Crystal  Symmetry  Case  Theory  Result
Y2TeSe2  Immm  at 300 K  r2SCAN+rVV10  median vg (heat carriers, lowest-κ direction) 1.5 km s⁻¹; median lifetime of heat-carrying phonons along the direction of lowest thermal conductivity 16 ps
mercury(II) molybdate  C2/c  at a temperature of 300 K  r2SCAN  median vg (heat carriers, lowest-κ direction) 1.2 km s⁻¹; median lifetime of heat-carrying phonons along the direction of lowest thermal conductivity 12 ps
yttrium molybdate  Pba2  at a temperature of 300 K  r2SCAN  κ-weighted median phonon speed 2.5 km s⁻¹
Pr2Ta2O7Cl2  C2/m  at a temperature of 600 K  r2SCAN  median group velocity of heat-carrying phonons along the direction of highest thermal conductivity 2.6 km s⁻¹; median τph (heat carriers, highest-κ direction) 2.9 ps